1. (0001) Ni5Sc surface (P6/mmm): r²SCAN surface energy 2.12 J/m2
2. (001) Al3PdCa2 surface (Cm): r²SCAN surface energy 0.81 J/m2
3. (110) TlKCl2 surface (Fm-3m), 5.3 Å slab: HSE surface energy 0.13 J/m2
4. (0001) BiTeBr surface (P3m1): r²SCAN+rVV10 surface energy 0.15 J/m2
5. AgCuZnSiSe4 (I-4), (312) surface: r²SCAN surface energy 0.46 J/m2
6. (11-20) Cd3STe2 surface (P3m1), 4.4 Å slab: r²SCAN surface energy 0.22 J/m2
7. (001) ScCaO2Cl surface (C2/m): r²SCAN surface energy 0.40 J/m2
8. (101) Ga2GeO5 surface (P-1): r²SCAN+rVV10 surface energy 1.31 J/m2
9. Nb3WMo8 (Immm), (001) surface, 14.2 Å film: r²SCAN surface energy 3.60 J/m2
10. Zr3Ti3Ge2Si (P-62m), (10-10) surface, 6.1 Å film: PET-OMat-S (machine-learned potential) surface energy 1.92 J/m2
11. (001) Co2Rb6O7 surface (P2_1/c): r²SCAN (remark: may be polar) surface energy 0.43 J/m2
12. (100) W2VGeSi5 surface (Fmm2), 6.8 Å slab: HSE (remark: doubtful: it includes the strain energy of another functional's geometry) surface energy 2.23 J/m2
13. Ta5Si3B (P63/mcm), (0001) surface: r²SCAN surface energy 2.57 J/m2
14. (120) wurtz-stannite CdLi2SiS4 surface, Li-terminated, with S, Cd, a half-occupied layer of S and S beneath: r²SCAN surface energy 0.33 J/m2
15. (110) Fe13Ge3 surface (Pm-3m): r²SCAN surface energy 1.95 J/m2
16. (0001) Al2BeO4 surface (R-3): r²SCAN surface energy 1.57 J/m2
17. (0001) In2Li7 surface (P-3m1): r²SCAN surface energy 0.56 J/m2
18. Zr3Cr2N5 (C2/m), (100) surface, 13.1 Å film: HSE (remark: doubtful: it includes the strain energy of another functional's geometry) surface energy 1.75 J/m2
19. (211) Pb4Pt4K3 surface (I-43m): r²SCAN surface energy 0.57 J/m2
20. Ta3Zn2N (P4132), (210) surface: r²SCAN surface energy 2.73 J/m2
21. (01-13) Nb4Sr5O15 surface (P-3m1): r²SCAN+rVV10 surface energy 1.16 J/m2
22. (110) Sn2PtO6 surface (P4_2/mnm): r²SCAN surface energy 1.44 J/m2
23. (001) Mo4V surface (C2/m), 5.3 Å slab: r²SCAN+SOC surface energy 3.31 J/m2
24. (10-11) Zn6AgAu8 surface (R-3), 11.9 Å slab: r²SCAN (remark: doubtful: the cells may differ in a second way, such as a distortion that only some of them made, so their differences needn't come from the stated change) surface energy 0.68 J/m2
25. (130) ordered CdTe0.2Se0.8 surface (I-4): r²SCAN surface energy 0.44 J/m2
26. (011) Sr2Ba2AsPH2 surface (P2_1): r²SCAN+rVV10 surface energy 0.61 J/m2
27. (010) InAsO4·H2O surface (P-1), terminated by H (out of OH), with O, H, O (out of OH) and In beneath: r²SCAN surface energy 0.51 J/m2
28. (001) Ba5Ru2O11 surface (C2/c), terminated by a half-occupied layer of O, with Ba and O beneath: r²SCAN surface energy 0.71 J/m2
29. Rb2CoO3 (Cmce), (110) surface, 7.8 Å film: r²SCAN (remark: not the ground state; doubtful: the cells may be in different spin or electronic states, so their differences needn't come from the stated change) surface energy 0.46 J/m2
30. (11-20) CuNi2Co surface (R-3m), 7.4 Å slab: EAM (force field) surface energy 2.01 J/m2
31. (11-20) ZrHf3N3 surface (R3m), 8.0 Å slab: HSE (remark: doubtful: it includes the strain energy of another functional's geometry) surface energy 2.47 J/m2
32. (100) MoNb9O25 surface (C2), O-terminated, with Nb, O (out of NbO), a half-occupied layer of O, Nb (out of NbO), O, O and O beneath: r²SCAN+U surface energy 0.92 J/m2